Simulation summary

According to r2SCAN, Ba6Lu2W3O18 (space group R-3m) (temp. 300 K) has a κ_L along a of 2.9 W m-1 K-1, a lattice thermal conductivity κ_l in the b direction of 2.9 W m-1 K-1 and a κ_L,c of 1.9 W m-1 K-1.
At the r2SCAN level, a MoIr/Ga2AsSb (001) Schottky contact shows an interfacial energy per unit area (γ_int) of 0.99 J/m^2.
At the r2SCAN level, CrN (space group P-6m2) shows a shear modulus G of 193 GPa and an elastic modulus (E) of 452 GPa. When CrN (B1-NaCl, Fm-3m) is measured, the Young's modulus is 400 GPa.
According to r2SCAN, Bi2O3 (space group Pbcn) has an α_e of 2.13, an electron polaron binding energy of 98 meV, an electron-polaron mass m_pol of 0.86 m0, a Frohlich coupling strength for holes of 4.06, a hole-polaron binding energy E_b of 191 meV and a mean longitudinal optical phonon energy of 45 meV.
At the r2SCAN with HSE06 band edges level, the point defect H_i in wurtzite BN (remark: further charges may be stable) shows an emission bandwidth at room temperature for hole capture by a center of charge -1 of 1.01 eV.
At the r2SCAN + SOC level, La12Co6Ga (space group Im-3) shows a cobalt orbital moment m_orb for S ∥ c of 0.041 Bohr magnetons, a m_L(La) with spins along the a direction of -0.003 Bohr magnetons and a m_L(Co) with spins along the a direction of 0.041 Bohr magnetons.
At the r2SCAN+U level, NiAsO4·H2O (space group C2/c) shows an electron effective mass m_e* at 14° from a of 2.3 m0, a b-axis electron effective mass of 3.4 m0 and an electron effective mass m_e* at 14° from the (001) normal of 9.3 m0.
At the r2SCAN level, Ir3CuZn4 (100) (space group I4/mmm) (6.3 Å thick) shows a work function of 5.0 eV.
At the r2SCAN+rVV10 level, Sr2CePaP4 (space group P2/m) shows a magnitude of m_s(Ce) with SOC of 0.81 Bohr magnetons and a spin contribution to the total magnetic moment with SOC of 0.89 μB per formula unit.
At the r2SCAN level, Cd4OF6 (space group P42/nmc) shows a cadmium 4d occupation number per atom of 10, an occupied Cd 4d band center relative to the valence band maximum of -5.59 eV, an oxygen 2p occupation number per atom of 5.3, an occupied O 2p band center relative to the valence band maximum of -0.89 eV, a fluorine 2p occupation number per atom of 5.8 and an occupied F 2p band center relative to the valence band maximum of -2.77 eV.
At the r2SCAN level, Ca2WInO6 (space group Fm-3m) shows an a of 8.067 angstrom, a mass density of 6.008 g/cc, a mean nearest-neighbour distance of 2.140 angstrom, a min. O–1NN distance of 1.944 angstrom and a longest O–neighbour distance in the first coordination sphere of 2.089 angstrom.
According to r2SCAN + SOC, NiRh4Zn2Ge (space group P4/mmm) has a MAE density of -0.71 MJ/m³, a magnetocrystalline anisotropy (MCA) of -0.46 meV per magnetic atom and a net spin magnetization of 0.26 T.